Simulation summary

## orthorhombic Hf1 O6 Pb2 Ti1 in Imm2
GGA-PBEsol results
polycrystalline transverse sound velocity: 2.364 km/s
Debye temperature from elastic constants: 326.7 K

## hexagonal Au2 Mg1 Sc1 in P6$_3$/mmc
GGA-PBEsol results
polycrystalline transverse sound velocity: 1.883 km/s
Debye temperature from elastic constants: 236.5 K